- Au₃In–4H-SiC(0001) interface: r2SCAN with HSE06 band edges (remark: this method failed its lab check) n-type Schottky barrier 1.62 eV, p-type Schottky barrier 1.52 eV
- orthorhombic GdFeO₃: optB86b-vdW local spin moment on Gd 6.79 Bohr magnetons, local spin moment on Fe 3.51 Bohr magnetons
- LaYS₃ (P2₁/m), at 600 kelvin: DFT (r2SCAN) a-axis lattice thermal conductivity 0.75 W/(m K), b-direction phonon thermal conductivity kph 1.4 W/(m K), κ_lat (c axis) 0.88 W/(m K)
- MgTe₂O₅ (Pbcn): DFT (r2SCAN) modulus of rigidity (G) 39.8 GPa, modulus of elasticity 99.3 GPa, Poisson's ratio (μ) 0.25, ρ 5.11 g/cc, bulk modulus 65.3 GPa, A^U 0.44
- LaY₁₅O₂₄ (C2): DFT (r2SCAN) main component Vzz of the EFG tensor at La -15.4 ×10²¹ V/m², quadrupole asymmetry parameter for lanthanum 0.60, La quadrupolar coupling magnitude 76.6 MHz, maximum lanthanum nuclear quadrupole resonance (NQR) frequency 15.8 MHz
- LaNiSi (P2₁/c): DFT (r2SCAN) main component Vzz of the EFG tensor at La -1.58 ×10²¹ V/m², quadrupole asymmetry parameter for lanthanum 0.89, La quadrupolar coupling magnitude 7.88 MHz, maximum lanthanum nuclear quadrupole resonance (NQR) frequency 1.55 MHz, main component Vzz of the EFG tensor at Ni 3.89 ×10²¹ V/m², quadrupole asymmetry parameter for nickel 0.61
- LuMg₂MnH₈ (P3̄m1): DFT (r2SCAN) ΔE(VB1–VB2) 0.00 eV
- Cu2Zn3S4 (P41212): r2SCAN+rVV10 V/N 17.8 Å3/atom
- β-Si3N4 (P63/m), Ge on Si's site next to Mg on Si's site: hybrid DFT (HSE06) (remark: Ge_Si–Mg_Si(-2) is lower with its parts further apart) charge-state transition level (-1/-2) referenced to the VBM 1.51 eV, charge-state transition level (-1/-2) under the CBM 4.26 eV
- CaCrF5 (C2/c): r2SCAN+U effective hole mass parallel to a 12 m0, m*h,b 18 m0
- Ca₃Rh₂H₁₂ (P3̄m1): hybrid DFT (HSE06) calculated direct gap Eg^dir 4.15 eV, calculated fundamental gap including spin–orbit effects 3.80 eV
- Zn₂Ge₃O₈ (C2/m): DFT (r2SCAN) phonon frequency ω of the mode with the highest Raman intensity 698 1/cm, area fraction of the most intense Raman line in per cent 39, Raman efficiency (strongest line) 74 ×10⁻⁹ per cm per sr, sum of the scattering efficiencies of all Raman lines 190 ×10⁻⁹ per cm per sr, ⟨ε∞⟩ 3.73
- Ba₂FeGa (R3m): DFT (PBEsol) density of states within about 0.4 eV of the Fermi energy 1.415 states/eV per atom, maximum local spin moment 2.104 Bohr magnetons
- Ag₂GaAlSe₄ (I4̄): DFT (r2SCAN) ρ 5.28 g/cc, energy relative to competing phases 1 meV per atom, cohesive energy Ec 3.43 eV/atom
- La₅AuSe₄(001) surface (Immm), half a layer of LaAu termination above LaSe: r2SCAN+rVV10 outward relaxation of surface La atoms relative to the slab center -0.23 Å, outward relaxation of surface Au atoms relative to the slab center -0.20 Å
- Mg2AgAu4In (R-3m): DFT (r2SCAN) indium 5p occupation number per atom 2.9, band center ε_5p − EF of occupied In states -3.87 eV
- Sr₂GeSe₄(010)/CuGaS₂(110), fit 2: r2SCAN+rVV10 with HSE06 band edges VBM of the film relative to the substrate -0.544 eV, CBM of the film relative to the substrate -0.0948 eV
- CsCO₂N₅ (C2/c), mobile electrons: r2SCAN+SOC (remark: The electrons are so heavy that they may hop rather than move in bands, which the calculation assumes) maximum S²σ/τ at 600 K 4.4 ×10¹⁰ W/(m K² s), maximum S²σ/τ at 900 K 4.2 ×10¹⁰ W/(m K² s)
- P6/mmm MgB2(10-10) on I41/a BaAu2O4(112): r2SCAN+rVV10 shortest distance across the interface 1.39 Å
- Tl2CuMnS4 (Fddd): DFT (r2SCAN) VBM-referenced center of mass of the occupied Mn 3d partial DOS -3.18 eV, sulfur 3p occupation number per atom 4.6, VBM-referenced center of mass of the occupied S 3p partial DOS -3.04 eV
- Ba₄GaBi₄ (P4₂/nmc): r2SCAN+rVV10 band center ε_6s − EF of occupied Bi states -9.88 eV, bismuth 6p occupation number per atom 4.4, band center ε_6p − EF of occupied Bi states -1.09 eV
- ordered CoSb₀.₇₅As₀.₂₅ (Pmm2): DFT (r2SCAN) Fermi-level density of states 0.49 per eV per atom
- NiIr₃B₃ (R3̄): DFT (r2SCAN) Ni 3d projected DOS at the Fermi level (states/eV per Ni atom) 0.48, Ir 5d projected DOS at the Fermi level (states/eV per Ir atom) 0.58, B 2p projected DOS at the Fermi level (states/eV per B atom) 0.088
- NiSi₂ (Fm3̄m), at 300 kelvin: DFT (r2SCAN) 50% thermal conductivity accumulation frequency 141 1/cm, 90% thermal conductivity accumulation frequency 293 1/cm
- Y₂RuRhAl (Imm2): DFT (r2SCAN) ε1 at 633 nm 2.4, ε2 at 633 nm 16
- Y₂Mg₃Fe₂ (Cmmm): DFT (r2SCAN) calculated band gap Eg 0.00 eV
- MnS₂ (R3̄m): PBEsol+SOC density of states within about 0.2 eV of the Fermi energy 0.286 states/eV per atom, maximum local spin moment 2.884 Bohr magnetons, magnitude of the largest atomic orbital magnetic moment 0.001 Bohr magnetons; vs measured: MnS2 (pyrite, Pa-3): ordered moment 5 μB (for Mn)
- SrZn7Al5 (Imm2): DFT (r2SCAN) reflectivity for light of wavelength 450 nm 77 %, reflectivity for light of wavelength 550 nm 76 %, reflectivity for light of wavelength 633 nm 77 %, reflectivity for light of wavelength 650 nm 77 %
- Ag₆SeSF₂ (P1), holes in the valence band: r2SCAN+SOC (remark: The undoped crystal's own electrons and holes change the coefficient by 10 μV/K or more up to 10¹⁸ per cm³ at 600 K and up to 10¹⁹ at 900 K, and the second set's often at heavier doping and lower temperature too. Those values, of which some even have their sign reversed, hang on the gap, and on giving electrons and holes the same relaxation time. r2SCAN usually makes a gap too narrow. HSE06 gives these bands a gap of 1.28 eV) thermopower at 300 K for a doping level of 1e+18 cm⁻³ 561 uV/K, thermopower at 300 K for a doping level of 1e+19 cm⁻³ 365 uV/K, thermopower at 300 K for a doping level of 1e+20 cm⁻³ 183 uV/K, thermopower at 300 K for a doping level of 1e+21 cm⁻³ 43 uV/K
- perovskite SrHfS₃ (Pnma), Sr_Hf: DD-RSH-CAM (remark: further charges may be stable) charge-state transition level (0/-2) referenced to the VBM 1.15 eV, charge-state transition level (0/-2) under the CBM 1.44 eV
- NbSiC2 (Pmn21), neutral Nb vacancy, 32-atom cell, from the pure elements: DFT (r2SCAN) defect formation enthalpy ΔHf 2.48 eV
- NaAlP (C2/m): diffusion Monte Carlo on cohesion (with LDA's fixed nodes, against r2SCAN) ΔE_coh (DMC − DFT) -0.04 eV/atom